First-principles data

Within r2SCAN meta-GGA, Sc5Ni2Au (space group I4/mcm, tetragonal) is found to have an electrons outside the atoms per formula unit of 0.10.